Calculated properties

- C₂SbSc₄Si (P-6m2, #187): r²SCAN V/N 17 A^3/atom
- Gd6TeO12 (R-3): HSE06 (remark: without LO-TO splitting) highest optical phonon frequency at Γ 706 1/cm